DFT results

Ta₂Nb₃Mo₂ [C2/m] by r2SCAN meta-GGA → unscreened plasma energy of free electrons 6.03 eV, least unscreened plasma energy over polarisations 5.87 eV, lowest plasmon 10.58 eV, plasmonic quality −ε1/ε2 at 633 nm 0.11, sunlight absorbed by an opaque piece 33 %, daylight through a 10 nm film 19 %
Mg₈In₂Sb [C2/m] by r2SCAN meta-GGA → unscreened plasma energy of free electrons 6.05 eV, least unscreened plasma energy over polarisations 5.69 eV, lowest plasmon 11.90 eV, plasmonic quality −ε1/ε2 at 633 nm 1.1, sunlight absorbed by an opaque piece 19 %, daylight through a 10 nm film 16 %
Ca₅GaAl₄Si₅ [P6̄m2] by r2SCAN meta-GGA → unscreened plasma energy of free electrons 3.60 eV, least unscreened plasma energy over polarisations 2.35 eV, lowest plasmon 13.84 eV, sunlight absorbed by an opaque piece 55 %, daylight through a 10 nm film 40 %, width of hyperbolic range 0.00 eV
W₅Sb₄ [I4/m] by r2SCAN meta-GGA → unscreened plasma energy of free electrons 3.09 eV, least unscreened plasma energy over polarisations 2.69 eV, lowest plasmon 20.49 eV, sunlight absorbed by an opaque piece 49 %, daylight through a 10 nm film 30 %, width of hyperbolic range 0.00 eV
Hf₃RhPd₂Ga₃ [P6̄] by r2SCAN meta-GGA → unscreened plasma energy of free electrons 3.14 eV, least unscreened plasma energy over polarisations 0.81 eV, lowest plasmon 14.55 eV, sunlight absorbed by an opaque piece 46 %, daylight through a 10 nm film 18 %, width of hyperbolic range 0.54 eV
TaSeS₂ [Pnma] by r2SCAN meta-GGA → unscreened plasma energy of free electrons 3.36 eV, least unscreened plasma energy over polarisations 0.57 eV, lowest plasmon 20.48 eV, sunlight absorbed by an opaque piece 58 %, daylight through a 10 nm film 57 %, width of hyperbolic range 1.42 eV
anti-ThCr2Si2-type Ce₂BiO₂ by r2SCAN meta-GGA → unscreened plasma energy of free electrons 3.36 eV, lowest plasmon 9.96 eV, sunlight absorbed by an opaque piece 63 %, daylight through a 10 nm film 56 %, mean interband ε2 from 800 to 2500 nm 5.1
SrGaBi₂ [P4/nmm] by r2SCAN+rVV10 → unscreened plasma energy of free electrons 5.46 eV, least unscreened plasma energy over polarisations 0.56 eV, lowest plasmon 11.98 eV, sunlight absorbed by an opaque piece 42 %, daylight through a 10 nm film 19 %, width of hyperbolic range 0.72 eV
La₂Cu₃Zn₂ [Cmcm] by r2SCAN meta-GGA → unscreened plasma energy of free electrons 3.41 eV, least unscreened plasma energy over polarisations 3.03 eV, lowest plasmon 12.27 eV, plasmonic quality −ε1/ε2 at 633 nm 0.55, sunlight absorbed by an opaque piece 34 %, daylight through a 10 nm film 29 %
BaMg₄Al [Pmma] by r2SCAN meta-GGA → unscreened plasma energy of free electrons 2.94 eV, least unscreened plasma energy over polarisations 2.21 eV, lowest plasmon 10.00 eV, plasmonic quality −ε1/ε2 at 633 nm 0.41, sunlight absorbed by an opaque piece 33 %, daylight through a 10 nm film 17 %
Ni₄AuN [C2/c] by r2SCAN meta-GGA → unscreened plasma energy of free electrons 2.83 eV, least unscreened plasma energy over polarisations 2.43 eV, plasmonic quality −ε1/ε2 at 633 nm 0.16, sunlight absorbed by an opaque piece 40 %, daylight through a 10 nm film 26 %, width of hyperbolic range 0.00 eV
Ag₄GaAl₇ [P3̄m1] by r2SCAN meta-GGA → unscreened plasma energy of free electrons 6.83 eV, least unscreened plasma energy over polarisations 5.03 eV, lowest plasmon 12.91 eV, plasmonic quality −ε1/ε2 at 633 nm 1.2, sunlight absorbed by an opaque piece 18 %, daylight through a 10 nm film 14 %